Simulation summary

Compound & Symmetry & Theory & Result \\
\hline
Fr$_4$PtS & P4/mmm, #123 & DFT (r2SCAN) & convex hull distance ΔE$_{hull}$ 48 meV atom⁻¹; density ρ 6.49 g/cm³; ΔE$_f$ with SOC -0.564 eV/atom \\
NaOsO$_3$ & R3, #146 & DFT (r2SCAN) & convex hull distance ΔE$_{hull}$ 93 meV atom⁻¹; cohesive energy of the solid 4.90 eV/atom; density ρ 5.09 g/cm³; ΔE$_f$ with SOC -1.350 eV/atom \\